DFT results

rock-salt NaF [Fm-3m]
functional: DFT-PBEsol
cell volume: 99.13 Å³
number of formula units Z: 4
volume per atom: 12.39 Å³

In2Sn5Bi2 [C2/m]
functional: r²SCAN+rVV10
cell volume: 504.0 Å³
number of atoms in the cell: 18
volume per atom: 28.00 Å³

Ga7N2P4As [R3m]
functional: GFN1-xTB (tight binding)
cell volume (hexagonal axes): 843.8 Å³
number of atoms in the cell: 42

MgBe3Se3Te [Pmm2]
functional: PET-OMAD-S (machine-learned potential)
cell volume (Z = 1): 162.3 Å³